DFT results

According to a learned potential, harmonic, at constant volume, on a structure that the potential relaxed and DFT didn't, CaCr2O4 (P21/m) has a harmonic heat capacity at 298 K by a learned potential of 128.1 J/(mol K). When CaCr2O4 (phase not stated) is measured, the heat capacity is 146.65 J/(mol K) (298 K).